First-principles data

V9Mn4Ru11 (Cmmm) / r2SCAN / ΔE_hull 5 meV per atom / atomization energy per atom 5.50 eV per atom / DOS(E_F) 0.51 per eV per atom / γ_bare 29.0 mJ/(mol K²) / mass density 9.14 g cm⁻³
Y₃Mg₃CuAgGa (P6̄, no. 174) / r2SCAN / ΔE_hull 13 meV per atom / atomization energy per atom 3.37 eV per atom / DOS(E_F) 0.69 per eV per atom / γ_bare 14.67 mJ/(mol K²) / mass density 4.77 g cm⁻³